- Cs6NbF12 (space group R-3, No. 148): HSE06 hybrid DFT calculated Eg (one spin channel) 5.14 eV
- BaBe13 (space group Fm-3c, No. 226): r2SCAN meta-GGA reflectance at 450 nm 45 %, reflectance at 550 nm 44 %, reflectance at 633 nm 50 %, reflectance at 650 nm 50 %